Crystal & Symmetry & Functional & Remark & Result \\
\hline
SrAgP & P63/mmc & r²SCAN shifted to the HSE06 gap & - & theoretical absorption threshold measured from the band-gap energy 0.04 eV; direct absorption onset at α = 10 μm⁻¹ 2.19 eV; α at 589 nm (direct transitions only) 8.5 per μm; photovoltaic efficiency limit of a 0.5 μm film from direct optical transitions 27.7 % \\
tetragonal Ta$_8$Ni & No. 139 & DFT (r2SCAN) & metallic, and in good metals electrons carry most of the heat & K/G 2.82; longitudinal acoustic velocity 4.32 km s⁻¹; transverse sound velocity 2.12 km s⁻¹; average sound velocity 2.38 km s⁻¹; characteristic Debye temperature Θ 274 K; theoretical minimum κ$_L$ 0.71 W m-1 K-1 \\